First-principles data

Task: estimate the HSE06+SOC result for Ga4MgYb (P-6m2, hexagonal).
Answer: undoped Seebeck coefficient with scattering by density of states (300 K) 3 μV/K, undoped Seebeck coefficient with scattering by density of states (600 K) 17 μV/K and undoped Seebeck coefficient with scattering by density of states (900 K) 19 μV/K

Q: What does r2SCAN meta-GGA give for AsRhV (P-62m, hexagonal)?
A: The states at the Fermi level is 0.15 per eV per atom.